First-principles data

When Cd2MgSTe2 [P3m1, #156] is calculated with PBEsol, the computed smallest direct gap is 0.444 eV.